First-principles data

Crystal, Symmetry, Method, Remark, Result
Li4TaN3, Ibca, r2SCAN meta-GGA, -, "rms displacement at 298 K (N, a) 0.077 Å; rms displacement at 298 K (N, b) 0.076 Å; rms displacement at 298 K (N, c) 0.076 Å"
In0.25Ga0.75N/Al0.9375Ga0.0625N on GaN(0001), -, HSE06 + SOC, this method failed a lab check: barrier for holes, hole barrier from the first layer into the second 0.745 eV